Calculated properties

crystal, space group, functional, result
ε-TiH2, I4/mmm, DFT (r2SCAN), shear modulus 24 GPa; Young's modulus 69 GPa
C8H6Cl2O2, P-1, r²SCAN+rVV10, shear modulus 7.3 GPa; Young's modulus 18.5 GPa; Poisson ratio 0.27; density 1.74 g/cm³; hydrostatic bulk modulus 13.0 GPa; universal anisotropy index 1.7
YbMg2Cu9, P63/mmc, DFT (r2SCAN), shear modulus 48.7 GPa; Young's modulus 127 GPa; Poisson ratio 0.30; density 7.73 g/cm³; hydrostatic bulk modulus 108 GPa; universal anisotropy index 0.06
orthorhombic Ba8RhPd3, C222, DFT (r2SCAN), shear modulus 7.8 GPa; Young's modulus 19.9 GPa; Poisson ratio 0.28; density 4.66 g/cm³; hydrostatic bulk modulus 14.7 GPa; universal anisotropy index 0.12
FeSi2O6, C2/c, r²SCAN+U+rVV10, shear modulus 35.5 GPa; Young's modulus 85.9 GPa; Poisson ratio 0.21; density 3.24 g/cm³; hydrostatic bulk modulus 39.4 GPa; universal anisotropy index 4.9
monoclinic Au3In4, C2/m, DFT (r2SCAN), shear modulus 19.1 GPa; Young's modulus 53.1 GPa; Poisson ratio 0.39; density 10.9 g/cm³; hydrostatic bulk modulus 78.2 GPa; universal anisotropy index 1.9
monoclinic ordered Mg0.25Cd0.25Zn0.5S, Pc, DFT (r2SCAN), shear modulus 25 GPa; Young's modulus 68 GPa
Al5As3Se3, Cm, DFT (r2SCAN), shear modulus 33 GPa; Young's modulus 83 GPa